Simulation summary

crystal; symmetry; method; net magnetic moment μ [Bohr magnetons per atom]
Hf2FePt; P4/mmm; r2SCAN meta-GGA; 0.27
PtHfTeSe6; P1; r2SCAN meta-GGA; 0.00